Computed values

Q: What does DFT-PBEsol give for Zr4Te5S (C2/m)?
A: The volume of the unit cell (20 atoms) is 505.1 Å³.

Task: estimate the DFT (LDA) result for YB2 (I4/mmm).
Answer: volume of the conventional unit cell 87.62 Å³ and number of formula units Z 2

Q: What does CHGNet 0.3.0 (machine-learned potential) give for Li2NbBiO6 (R3)?
A: The unit cell volume (hexagonal axes) is 770.4 Å³ and the number of formula units Z is 6.

Task: estimate the DFT-PBE result for NaBiO2 (C2/m).
Answer: conventional cell volume (Z = 4) 289.2 Å³

Q: What does r2SCAN+rVV10 give for Zn3As2 (P42/nmc)?
A: The volume of the unit cell is 798.4 Å³ and the number of formula units Z is 8.

Q: What does DFT-PBEsol give for Ga2NSb (Cm)?
A: The volume of the unit cell is 297.3 Å³ and the number of formula units Z is 4.

Task: estimate the DFT (LDA) result for Tl4PbTe3 (I4/mcm).
Answer: cell volume (Z = 4) 958.7 Å³

Q: What does rVV10 give for Pt3STe5 (R3)?
A: The cell volume V (hexagonal axes) is 686.7 Å³ and the number of formula units Z is 3.

Q: What does DFT-r2SCAN give for Cd5Hg2SeTe6 (Imm2)?
A: The cell volume V is 961.3 Å³ and the number of atoms in the cell is 28.

Q: What does MACE-MPA-0 (machine-learned potential) give for LuHf2TaO8 (I-4)?
A: The cell volume (24 atoms) is 276.3 Å³ and the volume per atom is 11.51 Å³.

Task: estimate the DFT-r2SCAN result for LaZn5P (P4/mmm).
Answer: unit cell volume 140.1 Å³, number of formula units Z 1 and volume per atom 20.02 Å³

Q: What does DFT-HSE06 give for Ag2GeSTe2 (P3m1)?
A: The unit cell volume (Z = 1) is 136.2 Å³ and the volume per atom is 22.69 Å³.

Q: What does DFT-r2SCAN give for Na6CdO4 (P42/nmc)?
A: The unit-cell volume is 315.9 Å³ and the number of formula units Z is 2.

Task: estimate the DFT-r2SCAN result for Cs4H4TeS3 (Cm).
Answer: unit cell volume 717.6 Å³ and number of atoms in the cell 24

Task: estimate the DFT-r2SCAN result for PuPt (Cmcm).
Answer: conventional cell volume (Z = 4) 182.9 Å³ and volume per atom 22.86 Å³

Q: What does SevenNet-0 (machine-learned potential) give for BaAu2SiO3Se (P1)?
A: The volume of the unit cell is 168.0 Å³ and the number of atoms in the cell is 8.

Q: What does DFT-r2SCAN give for Sr2AuCoSi2 (P-4m2) (remark: not the ground state)?
A: The unit cell volume (6 atoms) is 142.0 Å³.

Q: What does PET-OMAD-S (machine-learned potential) give for ZrSn2O6 (P-31m)?
A: The unit cell volume (Z = 1) is 109.8 Å³ and the volume per atom is 12.20 Å³.

Task: estimate the DFT-r2SCAN result for PdSbAs (Pmn21).
Answer: unit cell volume (Z = 2) 127.9 Å³ and volume per atom 21.32 Å³

Q: What does DFT-r2SCAN give for Cs4Na4Ir2O9 (C2/m)?
A: The conventional cell volume (38 atoms) is 682.1 Å³.

Task: estimate the DFT-r2SCAN result for RhNiAg2Al4 (Imm2).
Answer: cell volume 455.6 Å³, number of formula units Z 4 and volume per atom 14.24 Å³

Task: estimate the GFN1-xTB (tight binding) result for InGaPAs (P3m1).
Answer: volume of the conventional unit cell (4 atoms) 97.59 Å³ and volume per atom 24.40 Å³

Q: What does DFT-r2SCAN give for In2CoNiSb2 (R3m)?
A: The unit-cell volume (hexagonal axes, 18 atoms) is 353.3 Å³ and the volume per atom is 19.63 Å³.

Task: estimate the PET-OMAD-S (machine-learned potential) result for La6C2N (C2/m).
Answer: unit-cell volume 460.2 Å³ and number of atoms in the cell 18

Task: estimate the DFT-PBEsol result for Hf3Al3C5 (P63/mmc).
Answer: unit-cell volume (Z = 2) 259.8 Å³ and volume per atom 11.81 Å³

Q: What does BEEF-vdW give for hemimorphite (Zn4Si2O7(OH)2·H2O)?
A: The unit cell volume is 485.2 Å³ and the number of formula units Z is 2.

Task: estimate the DFT-PBEsol result for TiNb3Rh6Al2 (P-3m1).
Answer: cell volume V 177.4 Å³ and number of formula units Z 1

Q: What does r2SCAN+rVV10 give for LaCuSi (P63/mmc)?
A: The cell volume V is 127.7 Å³ and the number of atoms in the cell is 6.

Q: What does DFT-PBEsol give for Pb2C (Fm-3m)?
A: The volume of the unit cell is 271.5 Å³, the number of atoms in the cell is 12 and the volume per atom is 22.63 Å³.

Q: What does DFT-r2SCAN give for CuAg2Ni3O6 (C2/m)?
A: The cell volume (Z = 2) is 263.1 Å³ and the volume per atom is 10.96 Å³.

Q: What does DFT-r2SCAN give for Mg15O14 (P4/mmm)?
A: The unit cell volume (Z = 1) is 303.3 Å³ and the volume per atom is 10.46 Å³.

Task: estimate the r2SCAN+rVV10 result for MoO2I2 (C2/c).
Answer: volume of the unit cell (Z = 4) 493.7 Å³